| compound | space group | theory | unit cell volume (Z = 2) [Å³] |
|---|---|---|---|
| BaPtZn | P63/mmc | DFT (PBEsol) | 150.5 |